{"formula": "Tb2Ti2O5S2", "sg": "I4/mmm", "case": "Mg on Tb's site", "xc": "r2SCAN with HSE06 band edges", "remark": "further charges may be stable; 4f levels left out", "transition level ε(0/1−) measured down from the CBM [eV]": 1.69}